DFT results

1. Ge2MoO6(010) surface [C2/m]: r2SCAN+rVV10 surface energy 1.3 J/m²
2. GaZn3AlSe6 [R3m]: BEEF-vdW (remark: without LO-TO splitting) highest zone-center phonon frequency 326 cm⁻¹
3. InAsS3 [Cmc21], S interstitial, in the growth limit that most favours this defect: r2SCAN+rVV10 with HSE06 band edges formation energy with Fermi level at valence band top (charge +4) 0.13 eV, formation energy with Fermi level at valence band top (charge +3) 0.14 eV, formation energy with Fermi level at valence band top (charge +2) -0.04 eV, formation energy with Fermi level at valence band top (charge +1) 0.93 eV, formation energy with Fermi level at valence band top (charge 0) 0.96 eV, formation energy with Fermi level at valence band top (charge -1) 3.27 eV
4. C22H14O3 [Cc]: r2SCAN+rVV10 electrons per atom (filled shells, C 2p) 2.7, band centre from the valence band top (filled shells, C 2p) -5.01 eV, electrons per atom (filled shells, H 1s) 0.7, band centre from the valence band top (filled shells, H 1s) -6.18 eV, electrons per atom (filled shells, O 2p) 4.2, band centre from the valence band top (filled shells, O 2p) -4.44 eV
5. KVO3 [Pbcm]: BLYP formation energy -2.5 eV per atom [experiment: formation enthalpy = -1170 kJ/mol (orthorhombic)]
6. GaNi2Ti2Sb [I-42d]: r²SCAN volume 16 Å³ per atom
7. FeMnVSi [F-43m]: r²SCAN bulk over shear modulus 1.61, longitudinal sound speed 8.39 km/s, transverse sound speed 4.89 km/s, mean sound speed 5.43 km/s, Debye temperature 729 K, minimum lattice thermal conductivity 2.1 W/(m K)
8. PdTl2Cl4 [P4/mmm]: r2SCAN+rVV10 and r2SCAN strongest infrared line 317 cm-1, strongest infrared line's intensity 183 km/mol, total infrared intensity 594 km/mol, highest polar longitudinal frequency 326 cm-1
9. amorphous As27In15S58: r2SCAN+rVV10 (remark: a learned potential made the glass) density 3.68 g/cm³
10. La6PdSe5 [C2/m]: r2SCAN+rVV10 electrons per atom (filled shells, Se 4p) 4.4, band centre from the Fermi level (filled shells, Se 4p) -4.29 eV
11. Ca2Ti7O16 [R-3], holes: HSE06 with spin–orbit coupling Seebeck coefficient at 900 K (doping 1e+18 per cm³) 812 μV/K, Seebeck coefficient at 900 K (doping 1e+19 per cm³) 614 μV/K, Seebeck coefficient at 900 K (doping 1e+20 per cm³) 416 μV/K, Seebeck coefficient at 900 K (doping 1e+21 per cm³) 222 μV/K
12. C6H16CoN10O8 [P-1]: r2SCAN+rVV10 electron density of states mass 20 m_e, effective density of conduction states at 300 K 2.3e+21 per cm³, distance to the next conduction band of its spin 0.94 eV, distance to the conduction bottom of the other spin 0.96 eV, hole density of states mass 18 m_e, effective density of valence states at 300 K 1.9e+21 per cm³